Computed values

SiB4O8 [P4322] by r2SCAN meta-GGA → conventional cell volume (Z = 4) 823.7 Å³, volume per atom 15.84 Å³